r²SCAN+rVV10 shifted to the HSE06 gap predicts that CsRb3Ag2As2 (space group #6) has a refractive index at 589 nm at 35° to the c axis of 2.68, an index of refraction at 589 nm along a principal axis tilted 51° from a of 3.34 and an index of refraction along b at a wavelength of 589 nm of 3.54.
r²SCAN+rVV10 predicts that potassium pentachlorooxomolybdate(V) (K2MoOCl5) (space group #62) has a magnetization M of 0.00 μ_B/atom.